Rb2PtAs2 [Cmcm] by HSE -> computed band gap Eg 0.00 eV